Computed values

Copper substituting for gallium neighboring tin substituting for gallium in gallium arsenide was studied in r2SCAN, where its E_bind (Cu_Ga^{-1} + Sn_Ga^{+1} -> (Cu_Ga-Sn_Ga)^{0}, energy cost of separating the pair) equals 0.37 eV and its E_bind (Cu_Ga^{-2} + Sn_Ga^{+1} -> (Cu_Ga-Sn_Ga)^{-1}, energy cost of separating the pair) equals 0.59 eV.

R-3m RbTmS2(10-14) on P-4m2 AlInP2(100) [zincblende (110)] was studied in r²SCAN+rVV10, where its W_sep equals 0.79 J/m^2, its shortest distance across the interface equals 2.33 Å and its interface dipole Δ equals -1.82 eV.

AlCrF5 (No. 71) was studied in r²SCAN+U, where its atomic volume equals 12.0 Å³/atom.

Fe2LaO8Pa (No. 119) was studied in r²SCAN+U shifted to the HSE06 gap, where its computed absorption onset energy minus bandgap equals 0.37 eV, its direct absorption edge (α = 10 μm⁻¹) equals 2.31 eV, its linear absorption coefficient (direct transitions, 589 nm) equals 0.36 per μm and its maximum theoretical PV efficiency for a 0.5-micrometer-thick absorber (direct absorption only) equals 16.0 %.

Within HSE06, a (112) slab of As2CaO8Zr (No. 119) (terminated by 2 O, with O beneath, from the bulk band edges) is found to have a surface ionization potential (IP) of 8.36 eV.

Within r2SCAN, Ag2GaBSe4 (I-4) (at 300 K) is found to have a 50% quantile of the κL-weighted phonon frequency distribution for a 100 nm grain size of 38 cm⁻¹ and a 90% quantile of the κL-weighted phonon frequency distribution for a 100 nm grain size of 132 cm⁻¹.

Within r²SCAN + spin-orbit coupling, electrons in Bi5LaO9 (No. 8) is found to have a Seebeck coefficient (1e+18 cm⁻³ doping, 300 K) of -564 μV K⁻¹, a Seebeck coefficient (1e+19 cm⁻³ doping, 300 K) of -366 μV K⁻¹, a Seebeck coefficient (1e+20 cm⁻³ doping, 300 K) of -177 μV K⁻¹ and a Seebeck coefficient (1e+21 cm⁻³ doping, 300 K) of -42 μV K⁻¹.

KTlIrF6 (P-31c) was studied in r²SCAN shifted to the HSE06 gap, where its computed absorption onset energy minus bandgap equals 0.04 eV, its direct absorption edge (α = 10 μm⁻¹) equals 4.24 eV, its linear absorption coefficient (direct transitions, 589 nm) equals 2.1 per μm and its maximum theoretical PV efficiency for a 0.5-micrometer-thick absorber (direct absorption only) equals 7.4 %.

Within r²SCAN+rVV10, C4H8BF4LiO (P21/c) is found to have an E_f of -1.18 eV/atom.

MgZnCdSSe2 (Cc) was studied in r2SCAN, where its CBM effective mass equals 0.18 m0.

Within HSE06, a neutral copper antisite on the aluminum site (site 1 of 3) in Al6Cu6Ti (No. 12) (26-atom cell, μi = μi(pure element)) (remark: doubtful: it includes the strain energy of another functional's geometry) is found to have an energy of formation of 0.71 eV.

Within r2SCAN, ordered BaAu2In1.5Ga0.5 (No. 115) is found to have an average Bader charge of Ba of 1.33 e, an average Bader charge of Au of -1.03 e, an average Bader charge of In of 0.41 e and an average Bader charge of Ga of 0.22 e.

Within r²SCAN+rVV10, C14H9Cu2N5S2 (No. 2) is found to have a ΔE_hull of 213 meV atom⁻¹, an E_coh of 5.20 eV/atom and a D_calc of 2.13 g/cm^3.

Within PBEsol, PbTe2 (No. 205) is found to have a lowest optical-branch frequency at the BZ center (negative for an imaginary mode) of 10.25 cm⁻¹.

Within r²SCAN+rVV10 with HSE06 band edges, the silver interstitial in 2H-molybdenum disulfide (No. 194) is found to have a transition level ε(+1/0) measured from the VBM of 1.38 eV and a transition level ε(+1/0) measured down from the CBM of 0.09 eV.

gallium(II) sulfide (No. 166) was studied in r²SCAN and r²SCAN+rVV10, where its maximum polar-mode LO frequency ωLO equals 360 cm⁻¹.

Au3CuZn6 (No. 11) was studied in r2SCAN, where its Cu 3d PDOS at EF (states/eV/Cu atom) equals 0.076, its Au 5d PDOS at EF (states/eV/Au atom) equals 0.059 and its Zn 3d PDOS at EF (states/eV/Zn atom) equals 0.005.

Within HSE06, indium substituting for silicon in O66.67Si33.33 glass (arithmetic mean over sites) (remark: this method missed its lab check; a learned potential made the glass; HSE06 spreads holes too much in silica) is found to have a vertical defect level above Ev, charge state 0 to -1 of 3.86 eV, a vertical charge transition level below the CBM, charge 0 to -1 of 3.64 eV, a vertical defect level above Ev, charge state -1 to 0 of 0.71 eV, a vertical charge transition level below the CBM, charge -1 to 0 of 6.79 eV, a vertical defect level above Ev, charge state -2 to -1 of 5.75 eV and a vertical charge transition level below the CBM, charge -2 to -1 of 1.74 eV.

EuPdTl2 (No. 63) was studied in r2SCAN, where its Bader volume averaged over Eu sites equals 21.7 Å³, its Bader volume averaged over Pd sites equals 22.4 Å³ and its Bader volume averaged over Tl sites equals 27.8 Å³.

Within r2SCAN, CsO3RbSe (No. 164) is found to have an atomic volume of 22.7 Å³/atom.

Within r2SCAN, YSAG (yttrium scandium aluminum garnet) is found to have a computed lowest direct bandgap of 4.96 eV. As measured, it has a band gap of 6.0 eV (garnet, 298 K).

Within r²SCAN+rVV10, tetragonal SnO2(100) covered by orthorhombic LiC(011), lattice match 3 is found to have a W_sep of 1.19 J/m^2, a shortest distance across the interface of 1.74 Å and an interface dipole Δ of -2.72 eV.

Ho2Co2Al (Immm) was studied in r2SCAN (remark: 4f moments left out), where its log-log slope of magnetic moment versus volume equals 3.52 and its bulk modulus (K) equals 85.7 GPa.

Within HSE06, Sr2NiPd3Sb4 (P-4m2) is found to have a computed energy gap including spin-orbit interaction of 0.00 eV.

Ba2O5W (No. 1) was studied in HSE06, where its total magnetic moment per atom equals 0.00 μB/atom.

A neutral silver antisite on the indium site (10-fold site) in Ag4In8Sr (No. 12) (26-atom cell, μi = μi(pure element)) was studied in r²SCAN+SOC (remark: doubtful: it includes the strain energy of another functional's geometry), where its energy of formation equals -0.26 eV.

Within r2SCAN, AgLi3Pu2S6 (No. 12) is found to have a ΔE_hull of 7 meV atom⁻¹, an E_coh of 4.15 eV/atom, a D_calc of 5.58 g/cm^3 and a heat of formation with spin-orbit effects included of -1.507 eV/atom.

Pt4Zn2Zr3 (No. 12) was studied in r2SCAN, where its unscreened intraband plasma energy equals 3.05 eV, its lowest of the three principal unscreened plasma energies equals 2.70 eV, its position of the lowest plasmon resonance equals 13.34 eV, its αs (opaque sample) equals 45 %, its luminous transmittance T_lum for a 10 nm thin film equals 28 % and its width of the hyperbolic frequency range equals 0.00 eV.

double perovskite La2NaO6Ta (shear strain of +0.75% between the [010] and [100] directions) was studied in PBEsol, where its ΔE vs. the undeformed cell equals 0.130 meV atom⁻¹ and its stress in shear equals 0.406 GPa.

Within r2SCAN, Mn3Co4Ge (I4/mmm) is found to have an atomic volume of 11.5 Å³/atom.

CeClH2O2 (No. 11) was studied in r²SCAN+U, where its total magnetic moment per atom equals 0.17 μB/atom.

Within r2SCAN, AcOs2Si2 (No. 139) is found to have a Fermi-level density of states g(EF) in the presence of SOC of 0.37 per eV per atom.